Simulation summary

Compound, Symmetry, Method, Result
low cristobalite (silica), -, WC, volume of the unit cell 179.6 Å³; number of atoms in the cell 12; volume per atom 14.97 Å³
willemite-II silicon nitride, -, PET-OMat-S+D3(BJ) (machine-learned potential), volume of the unit cell 268.4 Å³; number of atoms in the cell 28; volume per atom 9.587 Å³
TiRu4Si3, Pmmm, MACE-MPA-0 (machine-learned potential), volume of the unit cell (Z = 1) 103.5 Å³; volume per atom 12.94 Å³
Cu3CoIr4Sr8, "R3m, No. 160", DFT (PBEsol), "volume of the unit cell (hexagonal axes, 48 atoms) 1433 Å³"
K5ClI4, "Immm, No. 71", MACE-MPA-0 (machine-learned potential), volume of the unit cell 865.9 Å³; number of formula units Z 2
AlCo3Ta2, "Cmmm, No. 65", PET-OMat-S (machine-learned potential), volume of the unit cell 160.6 Å³; number of atoms in the cell 12
silver tetraiodomercurate (Ag2HgI4), "I-4, No. 82", PET-OMat-S+D3(BJ) (machine-learned potential), volume of the unit cell (Z = 2) 504.6 Å³; volume per atom 36.04 Å³
Li2NiO2, Immm, PET-OMat-S (machine-learned potential), volume of the unit cell 97.67 Å³; number of atoms in the cell 10
InCu3, "Fm-3m, No. 225", AM05, volume of the unit cell 219.5 Å³; number of atoms in the cell 16
Ba2Fe3O7, I-4, DFT (r2SCAN), volume of the unit cell (Z = 4) 919.7 Å³
Sn2SiSe6, "R-3, No. 148", HSE06+D3(BJ), "volume of the unit cell (hexagonal axes, 27 atoms) 623.3 Å³"
boron nitride (BN), "Fmm2, No. 42", rev-vdW-DF2, volume of the unit cell (Z = 4) 71.58 Å³
ZrTiO4, P-4m2, rigid-ion Morse (force field), volume of the unit cell 67.71 Å³; number of atoms in the cell 6; volume per atom 11.28 Å³
PbZn5Se6, P3m1, DFT (PBE), volume of the unit cell 309.7 Å³; number of atoms in the cell 12; volume per atom 25.81 Å³
Zn5CuPt6, "Immm, No. 71", DFT (r2SCAN), volume of the unit cell (Z = 2) 336.2 Å³
Be6Co, "R-3, No. 148", DFT (r2SCAN), "volume of the unit cell (hexagonal axes, Z = 3) 175.3 Å³; volume per atom 8.350 Å³"